Calculated properties

r²SCAN gives AlB2Ir5Sc2 in P4/mbm an unsigned quadrupole coupling constant (QCC) of Al of 4.49 MHz, a highest-frequency Al NQR line of 1.35 MHz, an EFG V_zz (B) of 0.26 ×10²¹ V/m², an unsigned quadrupole coupling constant (QCC) of B of 0.257 MHz and a highest-frequency B NQR line of 0.137 MHz.
r²SCAN gives CoGeMn2 in P4/mmm an unsigned quadrupole coupling constant (QCC) of Co of 22.6 MHz, a highest-frequency Co NQR line of 4.84 MHz, an EFG V_zz (Ge) of 0.31 ×10²¹ V/m², a Ge quadrupolar asymmetry parameter η_Q of 0.00, an unsigned quadrupole coupling constant (QCC) of Ge of 1.47 MHz and a highest-frequency Ge NQR line of 0.245 MHz.
r²SCAN+rVV10 predicts that F3GeLi in R-3 has an unsigned quadrupole coupling constant (QCC) of Ge of 85.1 MHz, a highest-frequency Ge NQR line of 14.2 MHz, an EFG V_zz (F) of 10.8 ×10²¹ V/m² and a F quadrupolar asymmetry parameter η_Q of 0.23.
r²SCAN gives CaO6Ra2Ru in Fm-3m an unsigned quadrupole coupling constant (QCC) of O of 2.58 MHz and a highest-frequency O NQR line of 0.741 MHz.
r²SCAN+rVV10 gives C7H6BrCl in Pna2_1 an unsigned quadrupole coupling constant (QCC) of Cl of 66.9 MHz and a highest-frequency Cl NQR line of 33.5 MHz.
r²SCAN+rVV10 gives H2Se2Ti in C2/m an unsigned quadrupole coupling constant (QCC) of H of 0.223 MHz, a highest-frequency H NQR line of 0.167 MHz, an EFG V_zz (Se) of -5.35 ×10²¹ V/m² and a Se quadrupolar asymmetry parameter η_Q of 0.01.
r²SCAN+rVV10 predicts that Pd2Bi3 in R-3c has an unsigned quadrupole coupling constant (QCC) of Bi of 318 MHz and a highest-frequency Bi NQR line of 51.7 MHz.
r²SCAN gives CaNiCN in P4/nmm an unsigned quadrupole coupling constant (QCC) of Ni of 6.26 MHz, a highest-frequency Ni NQR line of 3.13 MHz, an EFG V_zz (C) of -2.52 ×10²¹ V/m², a C quadrupolar asymmetry parameter η_Q of 0.00, an EFG V_zz (N) of 0.60 ×10²¹ V/m² and a N quadrupolar asymmetry parameter η_Q of 0.00.
r²SCAN+U gives CrCu2O4Sc in P-3m1 an unsigned quadrupole coupling constant (QCC) of Sc of 13.2 MHz, a highest-frequency Sc NQR line of 2.83 MHz, an EFG V_zz (Cr) of 2.36 ×10²¹ V/m², a Cr quadrupolar asymmetry parameter η_Q of 0.00, an unsigned quadrupole coupling constant (QCC) of Cr of 8.58 MHz and a highest-frequency Cr NQR line of 4.29 MHz.
r²SCAN gives Sr2CmNbO6 in P2_1/c an unsigned quadrupole coupling constant (QCC) of Nb of 13.4 MHz and a highest-frequency Nb NQR line of 2.13 MHz.
r²SCAN gives Mo6TiV in P4/mmm an unsigned quadrupole coupling constant (QCC) of V of 0.362 MHz and a highest-frequency V NQR line of 0.078 MHz.
r²SCAN predicts that Hf2RuTa3 in P6_3/mmc has an unsigned quadrupole coupling constant (QCC) of Ta of 607 MHz, a highest-frequency Ta NQR line of 126 MHz, an EFG V_zz (Ru) of 4.83 ×10²¹ V/m², a Ru quadrupolar asymmetry parameter η_Q of 0.00, an unsigned quadrupole coupling constant (QCC) of Ru of 53.7 MHz and a highest-frequency Ru NQR line of 16.1 MHz.